With AMSET without the carriers' screening of phonons (r2SCAN's bands fitted to HSE06's, with spin-orbit coupling), we obtain for MgHg2S3 (magnesium mercury sulfide) (Imm2) a hole mobility at 600 K (AMSET) of 5 cm² V⁻¹ s⁻¹, an AMSET power factor S²σ at optimal hole doping at 600 K of 9.7 μW/(cm K²), an AMSET-predicted Seebeck coefficient α at nh = 10¹⁹ cm⁻³ and T = 600 K of 451 μV K⁻¹, a dimensionless figure of merit at 600 K, optimized over hole concentration, for an assumed phonon thermal conductivity of 0.38, a hole mobility μh at 600 K along the second-highest-mobility axis (AMSET) of 4 cm² V⁻¹ s⁻¹ and a 1/τ_POP (holes, pure crystal, 600 K) of 365.5 per ps.
With r2SCAN meta-GGA, we obtain for BiTiTaO6 (bismuth titanium tantalum oxide) (P-31c) a mean Bader charge on bismuth atoms of 2.13 e, a mean Bader charge on titanium atoms of 2.34 e, a mean Bader charge on tantalum atoms of 3.00 e and a mean Bader charge on oxygen atoms of -1.24 e.